Simulation summary

Formula & Symmetry & Theory & Result \\
\hline
orthorhombic SnHf4I4 & Ibam, #72 & r²SCAN+rVV10 & calculated density 8.03 g/cm³; crystal binding energy relative to isolated atoms 4.38 eV/atom; DOS(EF) 0.46 per eV per atom \\
tetragonal Fe2LaSb2 & I4/mmm, #139 & r2SCAN meta-GGA & formation energy -0.39 eV/atom \\